Task: estimate the hybrid DFT (HSE06) result for Hg₂U (P6/mmm, #191).
Answer: volume of the conventional unit cell (Z = 1) 69.29 Å³